Simulation summary

Task: estimate the r²SCAN with HSE06 band edges result for a native B interstitial in B$_{6}$F$_{2}$Li$_{2}$O$_{9}$ (#9) (remark: further charges may be stable).
Answer: E$_{rel}$ (h⁺ capture at q = 0) 2.82 eV, average vibrational quantum for hole capture by a center of charge 0 89 meV, classical energy barrier for hole capture by multiphonon emission at charge 0 0.79 eV, photoluminescence peak energy for radiative recombination of a valence-band hole with the defect in charge state 0 2.98 eV and emission linewidth at 300 K for hole capture by the 0 charge state 1.22 eV